Computed values

r2SCAN gives Be2CaN2 in I4/mcm, no. 140 an electric field gradient (EFG) V_zz at calcium nuclei of -0.72 ×10²¹ V/m², a η_Q(Ca) of 0.00, a Ca quadrupolar coupling constant C_Q (absolute value) of 0.713 MHz, a highest nuclear quadrupole resonance frequency of calcium of 0.153 MHz, an electric field gradient (EFG) V_zz at beryllium nuclei of 1.22 ×10²¹ V/m² and a η_Q(Be) of 0.14.
r2SCAN predicts that Fe3Rh4Ge in P4/mmm has an electric field gradient (EFG) V_zz at rhodium nuclei of -2.33 ×10²¹ V/m², a η_Q(Rh) of 0.88, an electric field gradient (EFG) V_zz at germanium nuclei of -0.69 ×10²¹ V/m², a η_Q(Ge) of 0.00, a Ge quadrupolar coupling constant C_Q (absolute value) of 3.27 MHz and a highest nuclear quadrupole resonance frequency of germanium of 0.546 MHz.
r2SCAN+rVV10 gives RbSiTe3 in P-1, no. 2 an electric field gradient (EFG) V_zz at rubidium nuclei of 1.90 ×10²¹ V/m², a η_Q(Rb) of 0.48, a Rb quadrupolar coupling constant C_Q (absolute value) of 6.15 MHz, a highest nuclear quadrupole resonance frequency of rubidium of 3.19 MHz, an electric field gradient (EFG) V_zz at silicon nuclei of -2.15 ×10²¹ V/m² and a η_Q(Si) of 0.51.
r2SCAN+rVV10 predicts that C3H6Cl4CuN2O in P2_1/c, no. 14 has an electric field gradient (EFG) V_zz at copper nuclei of -15.3 ×10²¹ V/m², a η_Q(Cu) of 0.10, a Cu quadrupolar coupling constant C_Q (absolute value) of 81.5 MHz, a highest nuclear quadrupole resonance frequency of copper of 40.8 MHz, an electric field gradient (EFG) V_zz at oxygen nuclei of -12.7 ×10²¹ V/m² and a η_Q(O) of 0.75.
r2SCAN+rVV10 gives CdF8Sb2 in C2/m, no. 12 an electric field gradient (EFG) V_zz at cadmium nuclei of 5.07 ×10²¹ V/m², a η_Q(Cd) of 0.69, an electric field gradient (EFG) V_zz at antimony nuclei of -32.3 ×10²¹ V/m², a η_Q(Sb) of 0.18, a Sb quadrupolar coupling constant C_Q (absolute value) of 423 MHz and a highest nuclear quadrupole resonance frequency of antimony of 126 MHz.
r2SCAN predicts that YMg2Ge in P4/mmm has an electric field gradient (EFG) V_zz at yttrium nuclei of 2.65 ×10²¹ V/m², a η_Q(Y) of 0.00, an electric field gradient (EFG) V_zz at magnesium nuclei of -1.36 ×10²¹ V/m², a η_Q(Mg) of 0.45, a Mg quadrupolar coupling constant C_Q (absolute value) of 6.52 MHz and a highest nuclear quadrupole resonance frequency of magnesium of 1.89 MHz.
r2SCAN gives Ba2ClInO3 in P4/nmm, no. 129 an electric field gradient (EFG) V_zz at indium nuclei of 4.51 ×10²¹ V/m², a η_Q(In) of 0.00, an In quadrupolar coupling constant C_Q (absolute value) of 84.2 MHz, a highest nuclear quadrupole resonance frequency of indium of 14.0 MHz, an electric field gradient (EFG) V_zz at chlorine nuclei of 1.35 ×10²¹ V/m² and a η_Q(Cl) of 0.00.
r2SCAN predicts that BeHgS2 in Pna2_1, no. 33 has an electric field gradient (EFG) V_zz at beryllium nuclei of 0.051 ×10²¹ V/m², a η_Q(Be) of 0.21, a Be quadrupolar coupling constant C_Q (absolute value) of 0.065 MHz and a highest nuclear quadrupole resonance frequency of beryllium of 0.033 MHz.
r2SCAN+rVV10 predicts that Bi2Cs2NaSc in Ibam, no. 72 has an electric field gradient (EFG) V_zz at bismuth nuclei of 20.5 ×10²¹ V/m², a η_Q(Bi) of 0.15, a Bi quadrupolar coupling constant C_Q (absolute value) of 209 MHz and a highest nuclear quadrupole resonance frequency of bismuth of 34.8 MHz.
r2SCAN+U gives Ba3NiRuIrO9 in P-3m1 an electric field gradient (EFG) V_zz at ruthenium nuclei of -0.93 ×10²¹ V/m², a η_Q(Ru) of 0.00, a Ru quadrupolar coupling constant C_Q (absolute value) of 10.4 MHz and a highest nuclear quadrupole resonance frequency of ruthenium of 3.12 MHz.
r2SCAN+rVV10 predicts that In2Se4Sr in I422, no. 97 has an electric field gradient (EFG) V_zz at strontium nuclei of 0.50 ×10²¹ V/m², a η_Q(Sr) of 0.00, a Sr quadrupolar coupling constant C_Q (absolute value) of 3.70 MHz, a highest nuclear quadrupole resonance frequency of strontium of 0.616 MHz, an electric field gradient (EFG) V_zz at indium nuclei of -3.01 ×10²¹ V/m² and a η_Q(In) of 0.56.
r2SCAN+rVV10 predicts that Tl2ZrS3 in P21/m has an electric field gradient (EFG) V_zz at zirconium nuclei of -1.49 ×10²¹ V/m², a η_Q(Zr) of 0.95, a Zr quadrupolar coupling constant C_Q (absolute value) of 6.33 MHz and a highest nuclear quadrupole resonance frequency of zirconium of 1.69 MHz.